| Crystal | Symmetry | Method | Specific heat c at T = 300 K [J g⁻¹ K⁻¹] |
|---|---|---|---|
| wurtzite aluminum nitride | - | DFT (r2SCAN) | 0.734 |
| monoclinic dysprosium(III) oxide | C2/m, monoclinic | DFT (r2SCAN) | 0.277 |
| brownmillerite barium indate | - | DFT (r2SCAN) | 0.335 |